Computed values

Pd14InAl (space group P4/mmm) by DFT-r2SCAN => V/N 15.1 Å3/atom
Rb₆GaBAs₄ (space group C2), cell parameters taken from Cs₆GaBAs₄ by DFT-HSE06 => computed Eg (direct) 1.658 eV, hole conductivity effective mass (directional harmonic mean) 1.909 m_e
Cs₂RbScBr₆ (space group Pmmn) by r²SCAN+rVV10 => hull distance 34 meV/atom, E_coh 3.57 eV per atom, crystallographic density Dx 3.65 g/cm³
BaSi₆ON₈ (space group Imm2) by DFT-r2SCAN => largest linear electro-optic coefficient 1.15 pm/V, max. electro-optic FOM (n³r) 9.13 pm/V, max. EO figure of merit n³r/εr (εr parallel to the field) 0.78 pm/V
Fr₃RbTe₂O₈ (space group P3̄m1) by r²SCAN+SOC => valence-band spin-splitting energy 0.00 meV, valence-band spin-splitting constant 0.00 eV Å, CB spin splitting 0.00 meV, linear spin-splitting coefficient of the conduction band 0.00 eV Å
YPdPtIn (space group P-3m1) by DFT-r2SCAN => ε2^inter(3 eV) 8.6, ε2^inter(5 eV) 7.9
Ir₅Ru₃ (space group P4/mmm) by r²SCAN+rVV10 (remark: doubtful) => D(E) averaged from about 0.2 eV below to about 0.2 eV above EF 0.850 states/eV per atom
CrCo₂Ge Heusler alloy, (110) surface plane, 4.0 Å thick by WC => D(E) averaged from about 0.2 eV below to about 0.2 eV above EF 1.233 states/eV per atom, spin polarization near EF 48.10 %, largest local magnetic moment (spin contribution) 2.468 μB
YFe₂AlC (space group Cmcm), double counting: fixed, bands: pbesol, kelvin: 600 by PBEsol+DMFT at 600 K with a fixed double counting => percentage of magnetic-ion-derived states at the poorer edge of the DMFT gap Eg, reported as 0 if Eg is zero or set by a wide band 0.00 %
MgZnSe₂ (space group Pmn2₁), magnesium–zinc anti-site defect pair, charge: 0 by r²SCAN+rVV10 => close anti-site pair energy 0.02 eV
Sr₂RhTaO₆ (space group I4/m), interstitial H atom (Hᵢ), at the allowed chemical potentials that minimize its formation energy by r²SCAN with HSE06 band edges => formation energy for EF in the middle of the band gap 1.41 eV
interface between titanium nitride (001) and Mo-terminated strontium molybdate(IV) (001) by r²SCAN+rVV10 (remark: this method failed its lab check) => ideal work of separation 2.14 J m-2, metal–substrate work of adhesion Wa (not exceeding 2σ_metal) 2.14 J m-2
SrSn₃S₄ (space group Pm) by DFT-r2SCAN => powder d_eff 30.0 pm/V, largest second-harmonic generation d coefficient for all-parallel polarisations 43.3 pm/V, Miller's delta 0.030 pm/V
BiMo₂O₇(O₃) (space group P2₁/m) by DFT-HSE06 => computed Eg 3.20 eV
Gd₂O₃, (112̄0) slab, approx. thickness 7 Å, Sc instead of the outermost Gd by DFT-PBEsol => magnetic moment 1.40 Bohr magnetons per atom
tantalum nitride (101̄0) [P6̄m2]/bismuth orthosilicate (110) [I4̄3d] junction by r²SCAN+rVV10 => smallest cross-interface atomic separation 1.88 Å, dipole-induced potential shift at the interface 1.36 eV
Ga₂Al (space group C2/m) by DFT-r2SCAN => formation energy from the elements 0.07 eV per atom
C₂₄H₂₈N₂O₆ (space group P1̄) by r²SCAN+rVV10 => electric field gradient (EFG) Vzz at nitrogen nuclei -6.04 ×10²¹ V/m², electric field gradient asymmetry η at the nitrogen nucleus 0.35, magnitude of the N quadrupole coupling constant 2.99 MHz, highest-frequency N NQR line 2.50 MHz
Zn₃Al₂S₆ (space group R3), calculated at 600 K by DFT-r2SCAN => phonon thermal conductivity 5.1 W/mK, isotopically pure lattice thermal conductivity 5.2 W/mK, κL at 100 nm grain size 2.7 W/mK, lattice contribution to the thermal diffusivity 2.6 mm²/s, isochoric heat capacity Cv 1.93 MJ/(m³ K), specific-heat-weighted anharmonic phonon linewidth in percent of frequency 2.8
Ca₂NiO₄ (space group I4/mmm), non-spin-polarized by mBEEF => D(E) averaged from about 0.4 eV below to about 0.4 eV above EF 0.621 states/eV per atom
Y5Ag4Ga (space group P4/mmm) by DFT-r2SCAN => K0 72 GPa
Rb₂HgO₂(001) [I4/mmm]/hafnium oxide (001) [P4₂/nmc] by r²SCAN+rVV10 with HSE06 band edges => VBO (Rb₂HgO₂ − HfO₂) 4.86 eV, CBO (Rb₂HgO₂ − HfO₂) 1.95 eV
PrNi₂Si₂ (space group I4/mmm) by DFT-r2SCAN => DOS at EF 0.62 per eV per atom
Ga₆Al₂N₇P (space group P3m1), neutral vacancy on the Ga sublattice (V_Ga) (site 4 of 6), supercell of 48 atoms by DFT-r2SCAN => D(E) averaged from about 0.4 eV below to about 0.4 eV above EF 0.137 states/eV per atom
Ba8Bi3SbBr4 (space group R-3m) by r²SCAN+rVV10 => hull distance 45 meV/atom, E_coh 3.86 eV per atom, crystallographic density Dx 5.34 g/cm³, E_form (SOC) -1.719 eV per atom
C₆H₄Cl₂N₂Ni (space group Pnma) by r²SCAN+rVV10 and HSE06 => wavenumber of the most intense infrared band 235 cm^-1, integrated intensity of the strongest infrared absorption band 151 km/mol, sum of IR intensities 1024 km/mol, highest LO frequency of the IR-active modes 3219 cm^-1
Sr₂NiRh₂ (space group Cmce) by DFT-r2SCAN (remark: the magnetic order is undecided) => maximum local magnetic moment 0.72 μB, Js 0.00 T, absolute DOS spin polarization at EF 0.00 %, magnetic energy difference ΔE = E_other − EFM (lowest-energy other order) -4 meV per magnetic atom
CuCd₂InS₄ (space group I4̄2m) by r²SCAN+rVV10 => magnetic moment 0.00 Bohr magnetons per atom
C₅H₁₀N₂O₈Zn (space group P1̄) by r²SCAN+rVV10 shifted to the HSE06 gap => index of refraction at 23° to the b-axis for a wavelength of 589 nm 1.47, refractive index at 589 nm at 46° to the c axis 1.74, refractive index at 589 nm at 45° to the c axis 1.77
Li2RhIn (space group F-43m) by DFT-r2SCAN => DOS at EF 0.33 per eV per atom
Ba2CuAsP (space group Cmc21) by r²SCAN+rVV10 => ε2^inter(3 eV) 6.2, ε2^inter(5 eV) 6.9
tetragonal BaPbO₃ (space group I4/mcm) by DFT-r2SCAN => electric field gradient (EFG) Vzz at barium nuclei -8.03 ×10²¹ V/m², electric field gradient asymmetry η at the barium nucleus 0.00, magnitude of the Ba quadrupole coupling constant 45.8 MHz, highest-frequency Ba NQR line 22.9 MHz, electric field gradient (EFG) Vzz at lead nuclei 1.87 ×10²¹ V/m², electric field gradient asymmetry η at the lead nucleus 0.00